Computed values

compound & space group & theory & result \\
\hline
Zr2AgAl & #123 & DFT (r2SCAN) & volume 19.4 Å³/atom \\
AuZn2 & #139 & DFT (r2SCAN) & permittivity at 633 nm (ε1) -21; permittivity at 633 nm (ε2) 9.8 \\